AlGaBSbP₂ (space group C2, #5) by r2SCAN meta-GGA → cell volume (24 atoms) 471.2 Å³, volume per atom 19.63 Å³
Ga₅SbAs₄ (space group I4̄m2, #119) by PET-MAD-S 1.6 (machine-learned potential) → cell volume 479.6 Å³, number of atoms in the cell 20
PbLaO₂Br (space group I4mm, #107) by GGA-PBEsol → cell volume (10 atoms) 213.4 Å³
ZnHg₂Cd₃Te₆ (space group P3m1, #156) by GGA-PBEsol → cell volume (Z = 1) 396.9 Å³
Re₂C (space group R3m, #160) by vdW-DF-cx → cell volume (hexagonal axes) 103.9 Å³, number of formula units Z 3
Sr2ZrSnO6 (space group C2/m) by SevenNet-0 (machine-learned potential) → cell volume 281.7 Å³, number of atoms in the cell 20
YNaO₂ (space group P6₃/mmc, #194) by HSE06 hybrid DFT → cell volume (Z = 2) 112.1 Å³, volume per atom 14.01 Å³
Sn2TeI2 (space group R-3m) by HSE06+D3 → cell volume (hexagonal axes, 15 atoms) 531.9 Å³
CoThO3 (space group Pnma) by r2SCAN+U → cell volume (20 atoms) 248.4 Å³
SnGe₃ (space group P3m1, #156) by GGA-PBEsol → cell volume (8 atoms) 205.5 Å³
Co₅FeGe₆ (space group Cmmm, #65) by r2SCAN meta-GGA → cell volume 330.5 Å³, number of atoms in the cell 24
NiBiIO₆ (space group P312, #149) by r2SCAN+U → cell volume 116.2 Å³, number of formula units Z 1, volume per atom 12.91 Å³
AlDyO₃ (space group P6₃/mmc, #194) by r2SCAN meta-GGA → cell volume 117.4 Å³, number of atoms in the cell 10
CoLa₆O₁₂ (space group R3̄, #148) by GGA-PBEsol → cell volume (hexagonal axes, Z = 3) 867.9 Å³, volume per atom 15.23 Å³
InAl₂Co₃Ir₃Sc₃ (space group Imm2, #44) by r2SCAN meta-GGA → cell volume (24 atoms) 351.1 Å³, volume per atom 14.63 Å³
AgCuIn2S4 (space group I-4) by r2SCAN meta-GGA → cell volume 365.3 Å³, number of atoms in the cell 16